Simulation summary

- tetragonal Ti4AuAl3 (P4/mmm, #123): PBEsol density of states N(E) averaged over approximately E_F ± 0.2 eV 0.920 states/eV per atom, Voigt–Reuss–Hill shear modulus 65.98 GPa, aggregate Young's modulus Y (VRH) 169.0 GPa, elastic constant C11 191.4 GPa, elastic constant C12 85.14 GPa, elastic constant C13 106.5 GPa
- tetragonal Nb3W4Mo (P4/mmm, #123), -2% uniaxial strain along [110]: r2SCAN density of states N(E) averaged over approximately E_F ± 0.2 eV 0.456 states/eV per atom, energy relative to the unstrained structure 5.221 meV per atom, uniaxial tensile stress (negative in compression) -5.025 GPa
- tetragonal MgCdHg2Te4 (I-4m2, #119): PBEsol density of states N(E) averaged over approximately E_F ± 0.2 eV 0.470 states/eV per atom
- (001) monoclinic PdAuCu3 surface (C2/c, #15), 8.7 Å film: WC density of states N(E) averaged over approximately E_F ± 0.2 eV 0.308 states/eV per atom
- SrCaAg2, film, in (110) orientation,, about 11 Å thick, with Ba for the outermost Ca: LDA density of states N(E) averaged over approximately E_F ± 0.2 eV 0.761 states/eV per atom
- Rh2Ni2Mg3In (Fmmm): optB88-vdW density of states N(E) averaged over approximately E_F ± 0.2 eV 0.250 states/eV per atom
- orthorhombic RaSr2PdO5 (Immm, #71), +1.6% uniaxial strain along [010]: PBEsol density of states N(E) averaged over approximately E_F ± 0.2 eV 0.406 states/eV per atom, energy relative to the unstrained structure 1.832 meV per atom, uniaxial tensile stress (negative in compression) 2.569 GPa
- orthorhombic La4Cu3Ge (Pmm2, #25), +2.4% biaxial strain in the (001) plane: HSE06 density of states N(E) averaged over approximately E_F ± 0.2 eV 0.846 states/eV per atom, energy relative to the unstrained structure 4.353 meV per atom, mean in-plane stress σ_∥ (positive = tensile) 1.305 GPa
- FePdPt2 (P4/mmm), +0.75% uniaxial strain along [110]: LDA+SOC density of states N(E) averaged over approximately E_F ± 0.2 eV 1.210 states/eV per atom, maximum local spin moment 3.067 μB, largest absolute orbital contribution to an atom's magnetic moment 0.089 μB
- tetragonal HfPt2Cu (P4/mmm, #123): PBEsol density of states N(E) averaged over approximately E_F ± 0.2 eV 0.611 states/eV per atom, mean magnitude of the group velocity on the Fermi surface 3.584 10⁵ m/s, Voigt–Reuss–Hill shear modulus 66.20 GPa, aggregate Young's modulus Y (VRH) 180.3 GPa, elastic constant C11 286.3 GPa, elastic constant C12 188.9 GPa
- hexagonal HfTaSi (P-62m, #189), on the lattice of HfMoSi: WC density of states N(E) averaged over approximately E_F ± 0.2 eV 0.880 states/eV per atom
- orthorhombic CoCuPd8 (Cmmm, #65), at 3 GPa: PBEsol density of states N(E) averaged over approximately E_F ± 0.2 eV 1.520 states/eV per atom, spin polarization near E_F -38.42 %, maximum local spin moment 2.118 μB
- (110) tetragonal Hf3ZrPd2 surface (P4mm, #99), 6.9 Å film: PBEsol density of states N(E) averaged over approximately E_F ± 0.2 eV 1.244 states/eV per atom
- FeCo4Ga5 (P4/mmm): PBEsol density of states N(E) averaged over approximately E_F ± 0.2 eV 0.580 states/eV per atom, spin polarization near E_F -12.28 %, Voigt–Reuss–Hill shear modulus 93.61 GPa, aggregate Young's modulus Y (VRH) 243.2 GPa, elastic constant C11 278.3 GPa, elastic constant C12 169.3 GPa
- tetragonal BaGa2Ge2 (I4/mmm, #139), on the lattice of BaSn2Ge2: LDA density of states N(E) averaged over approximately E_F ± 0.2 eV 0.602 states/eV per atom
- hexagonal TaRh3 (P6_3/mmc, #194): LDA density of states N(E) averaged over approximately E_F ± 0.2 eV 0.662 states/eV per atom